{"compound": "o-LiMnO2", "method": "r2SCAN+U", "density [g/cm³]": 4.23, "energy above competing phases [meV/atom]": 10, "expt.": "density 4.2 g/cm³ (orthorhombic)"}
{"compound": "BaSn3Sb4", "space_group": "Pm-3m", "system": "wavelength: 800, thickness: 10", "method": "DFT-PBEsol", "least plasma energy over polarisations [eV]": 5.22, "reflectance at 800 nm [%]": 80, "plasmonic quality −ε1/ε2 at 800 nm": 1.18, "lightness L*": 92, "redness a*": -2, "yellowness b*": 2}
{"compound": "wurtzite AlN", "space_group": "P63mc, No. 186", "method": "HSE06@PBE", "calculated smallest direct gap [eV]": 5.525, "expt.": "band gap 6.02 eV"}
{"compound": "RbRu2O4F3", "space_group": "Cm, No. 8", "method": "a study of an altermagnet's splitting in HSE06 (with r2SCAN+rVV10's k-mesh correction)", "mean altermagnetic splitting in HSE06 [eV]": 0.060}
{"compound": "PtSnBr8", "space_group": "P2, No. 3", "method": "vdW-DF-cx", "formation energy [eV per atom]": -0.41}
{"compound": "MgAgAs-type TiPtGe", "system": "pressurized to 12 GPa", "method": "DFT-PBEsol", "Poisson's ratio (Hill average)": 0.357, "longitudinal speed of sound in a polycrystal [km/s]": 5.414, "transverse speed of sound in a polycrystal [km/s]": 2.550, "elastic Debye temperature [K]": 337.4}
{"compound": "Zr2TaC2N", "space_group": "P-3m1", "method": "DFT-r2SCAN", "remark": "without LO-TO splitting", "highest zone-center phonon [cm⁻¹]": 636}
{"compound": "Li2CdSe2", "space_group": "P3m1, No. 156", "method": "r2SCAN+rVV10", "magnetic moment [μB per atom]": 0.00}
{"compound": "ScNiSi", "space_group": "P-6m2, No. 187", "method": "DFT-r2SCAN", "density [g/cm³]": 4.88, "energy above competing phases [meV/atom]": 91, "cohesive energy [eV/atom]": 5.27, "states at Fermi level [per eV per atom]": 0.46}
{"compound": "fcc Al", "system": "under biaxial strain of +0.75% in the (001) plane", "method": "PET-MAD-S 1.6 (machine-learned potential)", "energy relative to the unstrained cell [meV/atom]": 0.464, "mean in-plane stress, positive in tension [GPa]": 0.671}
{"compound": "MgHgPb", "space_group": "P4mm, No. 99", "method": "the RPA on formation and cohesion (on PBEsol's orbitals)", "formation energy by the RPA [eV per atom]": -0.15, "cohesive energy by the RPA [eV per atom]": 1.65}
{"compound": "NaAlSi2O6 jadeite", "method": "DFT-r2SCAN", "shear modulus [GPa]": 88, "Young's modulus [GPa]": 219, "expt.": "shear modulus 84 GPa (clinopyroxene)"}